Calculated properties

Formula & Space group & Theory & Incompressibility [GPa] & experiment \\
\hline
Mn$_{5}$Si$_{3}$B & P6$_{3}$/mcm, hexagonal & r²SCAN & 166 & - \\
triclinic C10H10N2NaO4ReS2 & P-1, No. 2 & r²SCAN+rVV10 & 18 & - \\
AgMnAuO$_{4}$ & Imma, orthorhombic & r²SCAN+U & 128 & - \\
Cu$_{2}$SnS$_{2}$Te & Imm2, orthorhombic & PET-OMat-S (machine-learned potential) & 57 & - \\
Sr$_{3}$Ag$_{2}$Sc$_{2}$O$_{5}$S$_{2}$ & I4/mmm, tetragonal & r²SCAN & 93 & - \\
WMnAl & I4mm, tetragonal & HSE & 226 & - \\
N & R-3c & r²SCAN+rVV10 & 3 & bulk modulus = 2.98 GPa (hexagonal ε, high-pressure phase, extrapolated to zero pressure, diamond anvil XRD) \\
C$_{10}$H$_{8}$CdCl$_{2}$N$_{2}$ & Pban, orthorhombic & r²SCAN+rVV10 & 24 & - \\
RuSe & P6$_{3}$/mmc, hexagonal & r²SCAN & 170 & - \\
Sr$_{2}$TeF$_{2}$ & P-3m1, trigonal & r²SCAN & 46 & - \\
ScB$_{3}$N$_{4}$ & P-43m, cubic & r²SCAN & 272 & - \\
Ca$_{2}$Ni & Cmcm, orthorhombic & SevenNet-l3i5 (machine-learned potential) & 31 & - \\